Computed values

Task: estimate the r²SCAN+rVV10 result for NiSBr (Pmmn).
Answer: enthalpy of formation -0.44 eV/atom

Q: What does DFT-r2SCAN give for BaZr₄N₅ (C2/m)?
A: The enthalpy of formation is -1.62 eV/atom.